Calculated properties

According to rev-vdW-DF2, PtRh2Zr2Y in I4/mmm (remark: doubtful: it includes the strain energy of another functional's geometry) has an energy of mixing from YZr2Rh3 and YZr2Pt3 in the P4/mmm structure of -2.785 meV/atom.